First-principles data

DFT-r2SCAN predicts that Sc3P2 (Pnma) has a cell volume per atom of 19 Å^3/atom.